DFT results

Q: What does rVV10 give for BiSb11Te12 (space group P-3m1) (pair in the middle configuration)?
A: The E_int of the pair (< 0 for attraction) is -0.002 eV.

Task: estimate the r2SCAN-L result for Pt12HfIn7 (space group P-6m2) (close pair) (remark: doubtful: it includes the strain energy of another functional's geometry).
Answer: E_int of the pair (< 0 for attraction) -0.211 eV

Q: What does SevenNet-l3i5 (machine-learned potential) give for Sr2Cu7AgAs4 (space group C2/m) (near configuration)?
A: The E_int of the pair (< 0 for attraction) is 0.057 eV.